Computed values

formula; space group; method; bulk modulus B [GPa]
Li2MgO2 (lithium magnesium oxide); Pbcn; r²SCAN; 72
BaH2I2Se; Pnma; r²SCAN; 13